Computed values

When electrons in Ba2Cu2HfS5 in C2/m is calculated with r²SCAN + SOC (remark: The undoped crystal's own electrons and holes change the coefficient by 10 μV/K or more up to 10¹⁹ per cm³ at 600 K and up to 10¹⁹ at 900 K, and the second set's often at heavier doping and lower temperature too. Those values hang on the gap, and on giving electrons and holes the same relaxation time. r2SCAN usually makes a gap too narrow. HSE06 gives these bands a gap of 1.07 eV), the S at carrier concentration 1e+18 cm⁻³ and T = 600 K is -274 μV/K, the S at carrier concentration 1e+19 cm⁻³ and T = 600 K is -356 μV/K, the S at carrier concentration 1e+20 cm⁻³ and T = 600 K is -187 μV/K and the S at carrier concentration 1e+21 cm⁻³ and T = 600 K is -53 μV/K.

When valence-band holes in Mg₄B₆O₁₃ in I4̄3m, cubic is calculated with HSE06 + SOC (remark: The holes are so heavy that they may hop rather than move in bands, which the calculation assumes), the S at carrier concentration 1e+18 cm⁻³ and T = 600 K is 863 μV/K, the S at carrier concentration 1e+19 cm⁻³ and T = 600 K is 664 μV/K, the S at carrier concentration 1e+20 cm⁻³ and T = 600 K is 466 μV/K and the S at carrier concentration 1e+21 cm⁻³ and T = 600 K is 266 μV/K.

When n-type carriers in orthorhombic germanium(II) sulfide is calculated with r²SCAN + SOC, the S at carrier concentration 1e+18 cm⁻³ and T = 600 K is -641 μV/K, the S at carrier concentration 1e+19 cm⁻³ and T = 600 K is -444 μV/K, the S at carrier concentration 1e+20 cm⁻³ and T = 600 K is -258 μV/K and the S at carrier concentration 1e+21 cm⁻³ and T = 600 K is -96 μV/K.

We ran HSE06 + SOC on n-type carriers in SiAs₂Te₄ in R3̄m, rhombohedral and found that its S at carrier concentration 1e+20 cm⁻³ and T = 600 K is -156 μV/K and its S at carrier concentration 1e+21 cm⁻³ and T = 600 K is -97 μV/K.